Simulation summary

compound, symmetry, method, result
1T-TiSSe, -, LDA, unit-cell volume (Z = 1) 55.71 Å³
Hf2Ir5Ge, "Pbam, no. 55", r²SCAN, cell volume 246.6 Å³; number of atoms in the cell 16
YAlN2, "P3m1, no. 156", PBEsol, unit cell volume (Z = 1) 56.34 Å³; volume per atom 14.08 Å³
VNiAs, Pnma, HSE06, cell volume V (12 atoms) 152.7 Å³; volume per atom 12.72 Å³
CuInSn, P42/mmc, PBEsol, cell volume V (Z = 2) 126.2 Å³
AuBSe2, "P3m1, no. 156", PBEsol, unit cell volume (Z = 1) 75.89 Å³
Fe5O8, "C2/m, no. 12", r2SCAN+U, conventional cell volume 285.2 Å³; number of atoms in the cell 26
ordered Mg0.5Zn2.5Bi2, "P-42m, no. 111", PBE, unit cell volume (10 atoms) 292.7 Å³
V2Mn3CoSn2, "R3m, no. 160", HSE12s, cell volume V (hexagonal axes) 309.8 Å³; number of atoms in the cell 24
L12 TiCo3, "Pm-3m, no. 221", PBEsol, cell volume 44.46 Å³; number of atoms in the cell 4; volume per atom 11.11 Å³
AuTiS2, "R-3m, no. 166", r²SCAN, volume of the unit cell (hexagonal axes) 226.3 Å³; number of atoms in the cell 12
PdTiTe2, "P-3m1, no. 164", r2SCAN+rVV10, unit cell volume 87.24 Å³; number of atoms in the cell 4; volume per atom 21.81 Å³
PbSi5C3Ge3, "P3m1, no. 156", PBEsol, cell volume V (12 atoms) 187.7 Å³; volume per atom 15.64 Å³
Cd7STe6, "R-3m, no. 166", r²SCAN, unit-cell volume (hexagonal axes) 1132 Å³; number of formula units Z 3
Tl2ScCl5, "Cmcm, no. 63", r2SCAN+rVV10, unit cell volume 1070 Å³; number of formula units Z 4
HfSn2PtSe8, "Cm, no. 8", rev-vdW-DF2, unit cell volume (24 atoms) 615.2 Å³